DFT results

HSE06 predicts that Br₃ClCs₂I₂Sn (space group Fmm2, orthorhombic) (remark: doubtful: it includes the strain energy of another functional's geometry) has a ΔE_mix vs. I4/mmm Cs₂SnBr₄I₂ and I4/mmm Cs₂SnCl₄I₂ of 1.095 meV atom⁻¹.